Computed values

- junction between Zn$_{0.4375}$Cd$_{0.5625}$Se and ZnTe grown on InP(001): HSE06 + spin-orbit coupling electron barrier from the first layer into the second 1.32 eV, hole barrier from the first layer into the second -0.982 eV, computed first layer's gap 1.68 eV, computed second layer's gap 2.02 eV
- junction between GaAs and In$_{0.375}$Al$_{0.625}$P$_{0.9375}$Sb$_{0.0625}$ grown on GaAs(001): HSE06 + spin-orbit coupling electron barrier from the first layer into the second 0.075 eV, hole barrier from the first layer into the second 0.537 eV, computed first layer's gap 1.304 eV, computed second layer's gap 1.917 eV
- junction between KNbO$_3$ and K$_{0.5}$Ag$_{0.5}$TaO$_3$ grown on K$_{0.5}$Ag$_{0.5}$TaO$_3$(001): a dielectric-dependent hybrid + spin-orbit coupling (remark: this method failed a lab check: barrier for electrons) electron barrier from the first layer into the second 0.758 eV
- junction between β-AlGaO$_3$ and β-Al$_{0.5}$In$_{0.25}$Ga$_{1.25}$O$_3$ grown on β-Ga$_2$O$_3$($\bar{2}$01): a dielectric-dependent hybrid + spin-orbit coupling electron barrier from the first layer into the second -0.522 eV, computed first layer's gap 6.054 eV, computed second layer's gap 5.183 eV
- junction between MgSe and In$_{0.6875}$Ga$_{0.3125}$P grown on InP(110): HSE06 + spin-orbit coupling (remark: this method failed a lab check: barrier for electrons) electron barrier from the first layer into the second -0.822 eV
- Zn0.5625Mg0.4375Se/Hg0.625Zn0.375Se on InP(001): HSE06 + spin-orbit coupling electron barrier from the first layer into the second -1.479 eV, hole barrier from the first layer into the second -0.658 eV, computed first layer's gap 2.645 eV, computed second layer's gap 0.507 eV
- junction between In$_{0.125}$Ga$_{0.875}$As$_{0.25}$P$_{0.75}$ and AlP grown on AlAs$_{0.125}$P$_{0.875}$(001): HSE06 + spin-orbit coupling electron barrier from the first layer into the second -0.594 eV, hole barrier from the first layer into the second 0.806 eV, computed first layer's gap 1.993 eV, computed second layer's gap 2.206 eV
- Al0.4375Ga0.5625N/Al0.8125Ga0.1875N on AlN(0001): HSE06 + spin-orbit coupling electron barrier from the first layer into the second 0.523 eV, computed first layer's gap 4.265 eV, computed second layer's gap 5.180 eV
- junction between Cd$_{0.75}$Mg$_{0.25}$Te and MgSe$_{0.125}$Te$_{0.875}$ grown on CdTe(001): HSE06 + spin-orbit coupling electron barrier from the first layer into the second 0.627 eV, hole barrier from the first layer into the second 0.497 eV, computed first layer's gap 1.643 eV, computed second layer's gap 2.767 eV
- junction between Ge and Si$_{0.53125}$Ge$_{0.46875}$ grown on Si$_{0.25}$Ge$_{0.75}$(001): HSE06 + spin-orbit coupling electron barrier from the first layer into the second -0.327 eV, hole barrier from the first layer into the second 0.430 eV, computed first layer's gap 0.704 eV, computed second layer's gap 0.807 eV
- CdS0.75Se0.25/InAs0.0625P0.9375 on InP(110): HSE06 + spin-orbit coupling (remark: this method failed a lab check: barrier for electrons) electron barrier from the first layer into the second 0.207 eV
- junction between AlSb and InAs grown on InP$_{0.5625}$Sb$_{0.4375}$(001): HSE06 + spin-orbit coupling electron barrier from the first layer into the second -1.47 eV, hole barrier from the first layer into the second 0.105 eV, computed first layer's gap 1.54 eV, computed second layer's gap 0.173 eV [lab value: the interface of AlSb with InAs: conduction band offset 1.35 eV (AlSb's edge is the higher, 300 K), valence band offset 0.18 eV (in size, film, strained InAs grown on AlSb, X-ray photoemission spectroscopy)]